DFT results

r2SCAN run on Co2LaGe2 (space group #139) finished: unit-cell volume (Z = 2) = 173.4 Å³, volume per atom = 17.34 Å³
r2SCAN run on Ga3Al3As3Sb2P (space group P31m) finished: cell volume V = 291.1 Å³, number of atoms in the cell = 12
r2SCAN run on SrLiAs (space group #187) finished: unit cell volume (Z = 10) = 718.2 Å³, volume per atom = 23.94 Å³
PBEsol run on AuCrS2 (space group R-3m) finished: conventional cell volume (hexagonal axes) = 219.4 Å³, number of atoms in the cell = 12
PET-OMAD-S (machine-learned potential) run on Al3Au2PtZr2Hf (space group #38) finished: unit cell volume = 320.5 Å³, number of formula units Z = 2
PBE+D3(BJ) run on Ga2Se2Te (space group #160) finished: cell volume (hexagonal axes, Z = 3) = 345.5 Å³
PET-MAD-S 1.6 (machine-learned potential) run on gamma-copper monobromide (space group #216) finished: volume of the conventional unit cell (8 atoms) = 180.2 Å³, volume per atom = 22.52 Å³
PBEsol run on Sn2RhIrMg4 (space group #187) finished: unit-cell volume = 151.9 Å³, number of formula units Z = 1, volume per atom = 18.98 Å³
r²SCAN+rVV10 run on C9H7NOS2 (space group #14) finished: cell volume V = 871.2 Å³, number of atoms in the cell = 80, volume per atom = 10.89 Å³
r2SCAN run on Sn3Ti2 (space group #64) finished: cell volume V = 837.6 Å³, number of formula units Z = 8, volume per atom = 20.94 Å³
r²SCAN+rVV10 run on C11H18N8O3 (space group #31) finished: conventional cell volume = 722.4 Å³, number of formula units Z = 2
r2SCAN run on Hf5Hg4N4 (space group #166) finished: volume of the conventional unit cell (hexagonal axes) = 612.3 Å³, number of atoms in the cell = 39, volume per atom = 15.70 Å³